Calculated properties

r2SCAN run on CuHg2InSe4 (Cm), neutral vacancy on the In sublattice (V_In), supercell size: 32 atoms, reference: pure elements finished: defect formation energy = 2.87 eV
r2SCAN+rVV10 run on Y4SiPTe2 (P2/m) finished: states at the Fermi level per eV per atom of its element (Y 4d) = 0.45, states at the Fermi level per eV per atom of its element (Si 3p) = 0.091, states at the Fermi level per eV per atom of its element (P 3p) = 0.046, states at the Fermi level per eV per atom of its element (Te 5s) = 0.002, states at the Fermi level per eV per atom of its element (Te 5p) = 0.067